Calculated properties

Al2Ge2O7 (C2/c), O self-interstitial, growth conditions giving the lowest defect formation energy
functional: r²SCAN with HSE06 band edges
formation energy with Fermi level at valence band top (charge +1): 0.99 eV
formation energy with Fermi level at valence band top (charge 0): 3.41 eV
formation energy with Fermi level at valence band top (charge -1): 6.07 eV
formation energy with Fermi level at valence band top (charge -2): 8.92 eV

BaCaMgSbP (Cmc21), K on Ba's site, in the growth that favours it most
functional: r²SCAN+rVV10 with HSE06 band edges
formation energy with Fermi level at valence band top (charge 0): 1.40 eV
formation energy with Fermi level at valence band top (charge -1): 1.44 eV

KZrHP2O8 (P2/c), H self-interstitial, growth conditions giving the lowest defect formation energy
functional: r²SCAN with HSE06 band edges
formation energy with Fermi level at valence band top (charge +1): -2.42 eV

B4 MgSe, substitutional As on the Se site, growth conditions giving the lowest defect formation energy
functional: r²SCAN+rVV10 with HSE06 band edges
formation energy with Fermi level at valence band top (charge +3): -0.11 eV
formation energy with Fermi level at valence band top (charge +2): 0.28 eV
formation energy with Fermi level at valence band top (charge +1): 0.77 eV
formation energy with Fermi level at valence band top (charge 0): 1.49 eV
formation energy with Fermi level at valence band top (charge -1): 3.05 eV

AuInS (P21/c), Cr on In's site, in the growth that favours it most
functional: r²SCAN with HSE06 band edges
remark: further charges may be stable
formation energy with Fermi level at valence band top (charge +1): 1.93 eV
formation energy with Fermi level at valence band top (charge 0): 2.18 eV
formation energy with Fermi level at valence band top (charge -1): 3.13 eV
formation energy with Fermi level at valence band top (charge -2): 4.72 eV
formation energy with Fermi level at valence band top (charge -3): 6.67 eV

Cu2InAlTe4 (I-42m), F on Te's site, in the growth that favours it most
functional: r²SCAN+rVV10 with HSE06 band edges
formation energy with Fermi level at valence band top (charge +1): 1.97 eV
formation energy with Fermi level at valence band top (charge -1): 2.97 eV

calcium bismuth fluoride Ca5Bi3F (I4/mcm), substitutional Te on the Bi site, 8h site at (0.34, 0.84, 0), under the most favorable growth conditions for the defect
functional: r²SCAN+rVV10 with HSE06 band edges
formation energy with Fermi level at valence band top (charge +1): -0.05 eV
formation energy with Fermi level at valence band top (charge 0): 0.37 eV

barium zirconium nitride BaZrN2 (P4/nmm), substitutional C on the N site, lattice site 2a (0.75 0.25 0), growth environment most favourable for its incorporation
functional: r²SCAN with HSE06 band edges
formation energy with Fermi level at valence band top (charge 0): 2.12 eV
formation energy with Fermi level at valence band top (charge -1): 2.72 eV

wurtzite-stannite MgCu2SiS4, antisite Mg on the Cu sublattice, growth conditions giving the lowest defect formation energy
functional: r²SCAN with HSE06 band edges
remark: further charges may be stable
formation energy with Fermi level at valence band top (charge +1): -0.21 eV
formation energy with Fermi level at valence band top (charge -1): 5.46 eV

Ge3N4 (P31c), Ge self-interstitial, chemical potential limit: equilibrium with host decomposition phases
functional: r²SCAN with HSE06 band edges
formation energy with Fermi level at valence band top (charge -2): 11.26 eV

orthorhombic ZrCaO3 (Pnma), O self-interstitial, growth conditions giving the lowest defect formation energy
functional: r²SCAN with HSE06 band edges
formation energy with Fermi level at valence band top (charge -2): 7.66 eV

stannite-type ZnCu2GeS4, substitutional N on the S site, growth conditions giving the lowest defect formation energy
functional: r²SCAN with HSE06 band edges
formation energy with Fermi level at valence band top (charge 0): 2.40 eV
formation energy with Fermi level at valence band top (charge -1): 3.15 eV